## Rh4Zn2InGa [P4/mmm]
r²SCAN results
(ρλ)_max (worst transport axis): 14.4 ×10⁻¹⁶ Ω m²

## orthorhombic Sn3Zn3Sc2 [Pmmm]
r²SCAN results
nearest-neighbour Zn–Zn distance: 2.89 angstrom
dNN(Zn–Sn): 2.91 angstrom
dNN(Sc–Sn): 3.00 angstrom

## monoclinic Mg2NiSe2O6Cl2 [C2/m]
r2SCAN+U results
E_hull: 59 meV/atom
ρ_calc: 3.73 g/cc

## orthorhombic NiSc2P [Amm2]
r²SCAN results
average Sc Bader charge: 1.56 e
average Ni Bader charge: -1.39 e
average P Bader charge: -1.73 e

## a-As6Ge10In20Se64
r2SCAN+rVV10 results
remark: a learned potential made the glass
density d: 4.94 g/cc

## orthorhombic VLiPO4 [Cmcm], calculated at 300 K
r2SCAN+U results
median free path of the heat carriers: 41 nm
median group speed of heat-conducting phonon modes: 3.9 km s⁻¹
median phonon lifetime (heat-carrying modes): 9.6 ps

## tetragonal YOF [P4/nmm]
r²SCAN results
Vzz at the Y nucleus: 3.88 ×10²¹ V/m²
quadrupole asymmetry parameter for yttrium: 0.00
Vzz at the O nucleus: 0.28 ×10²¹ V/m²
quadrupole asymmetry parameter for oxygen: 0.00
unsigned quadrupole coupling constant (QCC) of O: 0.175 MHz
highest-frequency O NQR line: 0.053 MHz

## RbKNbCl6 [P-31c]
r2SCAN+rVV10 results
density-of-states mass of conduction electrons: 6.0 m0
Nc at 300 K: 3.7e+20 cm⁻³
energy separation to the next conduction band of the same spin: 0.00 eV
opposite-spin CB edge relative to the overall CB minimum: 0.44 eV
effective mass of a hole (m*h): 9.4 m0
effective hole mass for density of states calculations: 5.6 m0

## tetragonal Cr2Hf3N5 [I4/mmm], (110) face, slab thickness = 8.8 Å
r2SCAN+rVV10 results
remark: doubtful
spin polarisation in the vicinity of the Fermi level: 9.45 %

## cubic AlNiCoSc [F-43m]
r²SCAN results
remark: metallic, and in good metals electrons carry most of the heat
B/G: 1.61
longitudinal wave speed cL: 6.50 km s⁻¹
sound velocity vT (shear mode): 3.79 km s⁻¹
average speed of sound: 4.20 km s⁻¹
Debye temperature θD: 524 K
κ_min: 1.4 W/(m·K)

## Pt(111) on SiO2(001) (α-cristobalite structure)
r2SCAN+rVV10 results
separation between the metal and substrate slabs: 1.66 angstrom

## CaTiO3(001) (orthorhombic perovskite structure) covered by In(101)
r2SCAN+rVV10 results
remark: this method failed a lab check: a work of adhesion's change between two substrates
interfacial work of separation: 0.530 J/m²
adhesion energy Wad (capped at twice the metal's surface energy): 0.534 J/m²
equilibrium wetting angle θeq: 88.0 °